Simulation summary

r2SCAN with spin–orbit coupling gives FeRhGe (P4/nmm, tetragonal) an orbital magnetic moment of rhodium with spins along c of 0.008 Bohr magnetons. r2SCAN with spin–orbit coupling predicts that TiCoPtCu (Pmmm) has a Ti orbital magnetic moment (spin quantization axis along a) of -0.001 Bohr magnetons. r2SCAN with spin–orbit coupling gives Ca2AgCoN2 (Pmmm, orthorhombic) a μ_orb of Co (spins ∥ b) of 0.066 Bohr magnetons and an orbital magnetic moment of cobalt with spins along c of 0.058 Bohr magnetons. r2SCAN with spin–orbit coupling gives Sc2CoPt (P4/mmm) an orbital magnetic moment of cobalt with spins along c of 0.038 Bohr magnetons, an orbital magnetic moment of platinum with spins along c of 0.031 Bohr magnetons, a Co orbital magnetic moment (spin quantization axis along a) of 0.044 Bohr magnetons and a Pt orbital magnetic moment (spin quantization axis along a) of 0.023 Bohr magnetons. r2SCAN with spin–orbit coupling gives V6Mn5Co (Immm, orthorhombic) a Co orbital magnetic moment (spin quantization axis along a) of 0.019 Bohr magnetons. r2SCAN with spin–orbit coupling gives Fe2NiPd (I4/mmm) an orbital magnetic moment of nickel with spins along c of 0.043 Bohr magnetons and a Ni orbital magnetic moment (spin quantization axis along a) of 0.048 Bohr magnetons. r2SCAN with spin–orbit coupling predicts that BaPtGeO6 (P312, trigonal) (remark: may be wrong, to judge by measurements) has an orbital magnetic moment of platinum with spins along c of 0.085 Bohr magnetons, an orbital magnetic moment of oxygen with spins along c of 0.015 Bohr magnetons, an orbital moment μ_L of Pt with magnetisation parallel to [1 −1 0] of 0.116 Bohr magnetons and an orbital moment μ_L of O with magnetisation parallel to [1 −1 0] of 0.015 Bohr magnetons. r2SCAN with spin–orbit coupling predicts that FePd9Sn2 (P4/mmm, tetragonal) has an orbital magnetic moment of iron with spins along c of 0.050 Bohr magnetons and a Fe orbital magnetic moment (spin quantization axis along a) of 0.050 Bohr magnetons. r2SCAN with spin–orbit coupling gives Sc3Co2Ge3 (Cmcm, orthorhombic) a μ_orb of Co (spins ∥ b) of 0.055 Bohr magnetons and an orbital magnetic moment of cobalt with spins along c of 0.046 Bohr magnetons. r2SCAN with spin–orbit coupling gives SrPtIrO6 (P312, trigonal) an orbital magnetic moment of platinum with spins along c of 0.036 Bohr magnetons and an orbital moment μ_L of Pt with magnetisation parallel to [1 −1 0] of 0.045 Bohr magnetons. r2SCAN with spin–orbit coupling predicts that Mn3CoRh2As3 (Amm2, orthorhombic) has a μ_orb of Co (spins ∥ b) of 0.041 Bohr magnetons and a μ_orb of Rh (spins ∥ b) of 0.007 Bohr magnetons. r2SCAN with spin–orbit coupling gives AlCr3VSe8 (R3m, rhombohedral) an orbital magnetic moment of chromium with spins along c of -0.005 Bohr magnetons, an orbital magnetic moment of vanadium with spins along c of -0.027 Bohr magnetons, a Cr orbital magnetic moment (spin quantization axis along a) of -0.007 Bohr magnetons and a V orbital magnetic moment (spin quantization axis along a) of -0.045 Bohr magnetons. r2SCAN with spin–orbit coupling predicts that Sc3Zr3FeTe2 (P-62m, hexagonal) has an orbital magnetic moment of zirconium with spins along c of -0.001 Bohr magnetons, a Sc orbital magnetic moment (spin quantization axis along a) of -0.002 Bohr magnetons and a Zr orbital magnetic moment (spin quantization axis along a) of -0.002 Bohr magnetons. r2SCAN with spin–orbit coupling gives TiVCu4Al2 (P4/mmm) an orbital magnetic moment of vanadium with spins along c of -0.029 Bohr magnetons and a μ_orb of V (spins ∥ b) of -0.027 Bohr magnetons. r2SCAN with spin–orbit coupling gives MoCoNi14 (Amm2, orthorhombic) a μ_orb of Mo (spins ∥ b) of -0.001 Bohr magnetons, a μ_orb of Co (spins ∥ b) of 0.062 Bohr magnetons, an orbital magnetic moment of molybdenum with spins along c of -0.006 Bohr magnetons and an orbital magnetic moment of cobalt with spins along c of 0.056 Bohr magnetons. r2SCAN with spin–orbit coupling predicts that CrPt9Ga2 (P4/mmm, tetragonal) has an orbital magnetic moment of chromium with spins along c of 0.099 Bohr magnetons.